First-principles data

Q: What does PET-OMAD-S (machine-learned potential) give for Ti3Al3C5 in P63/mmc?
A: The volume of the unit cell is 231.8 Å³ and the number of formula units Z is 2.

Task: estimate the PET-MAD-S 1.6 (machine-learned potential) result for PbSn₄Te₅ in R-3m, no. 166.
Answer: volume of the unit cell (hexagonal axes, Z = 3) 993.4 Å³

Q: What does OFR2 give for NbO₇Y₃ in C222₁, no. 20?
A: The volume of the unit cell is 576.3 Å³, the number of formula units Z is 4 and the volume per atom is 13.10 Å³.

Q: What does r2SCAN give for Pd₅Rh₃ in I-4m2, no. 119?
A: The volume of the unit cell (Z = 2) is 232.2 Å³.

Task: estimate the r2SCAN result for BBeTi in Imma, no. 74.
Answer: volume of the unit cell (Z = 4) 117.8 Å³

Q: What does PET-MAD-S 1.6 (machine-learned potential) give for Mo2Al in Fmmm?
A: The volume of the unit cell (12 atoms) is 183.5 Å³ and the volume per atom is 15.29 Å³.

Q: What does r2SCAN+rVV10 give for Bi2CdSe4 in R-3m?
A: The volume of the unit cell (hexagonal axes, 21 atoms) is 571.2 Å³.

Task: estimate the r2SCAN result for CdO₁₀Ti₄Zn in Amm2, no. 38.
Answer: volume of the unit cell 443.0 Å³ and number of formula units Z 2

Q: What does PET-OMAD-S (machine-learned potential) give for rock-salt AsGa in Fm-3m, no. 225?
A: The volume of the unit cell (Z = 4) is 149.4 Å³ and the volume per atom is 18.68 Å³.

Task: estimate the r2SCAN result for In₃P₂ in P-3m1, no. 164.
Answer: volume of the unit cell (5 atoms) 123.3 Å³

Q: What does HSE06 give for RuV₅ in Cmmm, no. 65?
A: The volume of the unit cell (12 atoms) is 155.4 Å³.

Task: estimate the AM05 result for AuCu3-type Sn₃Y.
Answer: volume of the unit cell 100.7 Å³ and number of formula units Z 1

Q: What does HSE06+D3(BJ) give for Se₂Te in P4₁2₁2, no. 92?
A: The volume of the unit cell is 337.0 Å³ and the number of formula units Z is 4.

Task: estimate the MS-B86bl result for CsPbGaCl6 in P312.
Answer: volume of the unit cell 343.5 Å³ and number of formula units Z 1

Q: What does PBEsol give for LiNbO3 in R3m?
A: The volume of the unit cell (hexagonal axes) is 184.3 Å³, the number of atoms in the cell is 15 and the volume per atom is 12.28 Å³.

Q: What does r2SCAN give for AuC₂KN₂ in R-3m, no. 166?
A: The volume of the unit cell (hexagonal axes, Z = 3) is 361.3 Å³.

Task: estimate the HSE06+D3 result for STl₂ in P-3m1, no. 164.
Answer: volume of the unit cell (Z = 1) 86.85 Å³

Task: estimate the PET-OMAD-S (machine-learned potential) result for BeCl₂ in P3₁21, no. 152.
Answer: volume of the unit cell (Z = 3) 185.0 Å³

Q: What does HSE06 give for AuCuSb₄ in Fdd2, no. 43?
A: The volume of the unit cell is 1180 Å³, the number of formula units Z is 8 and the volume per atom is 24.59 Å³.

Q: What does r2SCAN give for CoF₆Gd in R-3, no. 148?
A: The volume of the unit cell (hexagonal axes, 24 atoms) is 327.8 Å³.

Q: What does r2SCAN give for ordered Cs₀.₅Rb₀.₅SbF₄ in C2, no. 5?
A: The volume of the unit cell (24 atoms) is 496.8 Å³.

Q: What does r2SCAN+rVV10 give for O₆Ru₂S in P-1, no. 2?
A: The volume of the unit cell (Z = 8) is 869.0 Å³ and the volume per atom is 12.07 Å³.

Task: estimate the MEAM (force field) result for Co₇Ti₆ in R-3m, no. 166.
Answer: volume of the unit cell (hexagonal axes, 39 atoms) 502.1 Å³

Task: estimate the r2SCAN result for Mg6SbAs3 in R-3m.
Answer: volume of the unit cell (hexagonal axes) 739.0 Å³ and number of atoms in the cell 30

Task: estimate the r2SCAN result for Ge₃Lu₈O₂₀V in P1, no. 1.
Answer: volume of the unit cell (Z = 1) 428.8 Å³ and volume per atom 13.40 Å³

Q: What does r2SCAN give for CsTeF5 in Pnma?
A: The volume of the unit cell (28 atoms) is 531.2 Å³.

Q: What does r2SCAN+rVV10 give for PbSr₂ in Pnma, no. 62?
A: The volume of the unit cell (Z = 4) is 459.8 Å³.

Task: estimate the PET-OMat-S (machine-learned potential) result for Fe6SiSnGe in P-6.
Answer: volume of the unit cell 119.2 Å³ and number of atoms in the cell 9

Task: estimate the r2SCAN result for Ag₂HgOSnTe₃ in Cm, no. 8.
Answer: volume of the unit cell 455.5 Å³ and number of formula units Z 2

Q: What does PBE give for MoNbV in I4mm, no. 107?
A: The volume of the unit cell (6 atoms) is 94.32 Å³ and the volume per atom is 15.72 Å³.

Q: What does PBE+D3(BJ) give for LaLuO₃ in P3m1, no. 156?
A: The volume of the unit cell is 71.41 Å³ and the number of atoms in the cell is 5.

Task: estimate the r2SCAN result for K2SiAs2 in Ibam.
Answer: volume of the unit cell 592.2 Å³ and number of atoms in the cell 20